- rutile FeF2 (P42/mnm): PBE calculated density 4.16 g/cc, energy above the convex hull of competing phases 47 meV/atom, cohesive energy of the solid 4.32 eV/atom; vs measured: density 4.28 g/cm³ (rutile), cohesive energy 4.29 eV per atom (heats of formation)
- monoclinic Gd3Re2B10 (P2/m, #10): PBE calculated density 9.61 g/cc, energy above the convex hull of competing phases 73 meV/atom, cohesive energy of the solid 6.45 eV/atom, DOS at the Fermi level 0.22 per eV per atom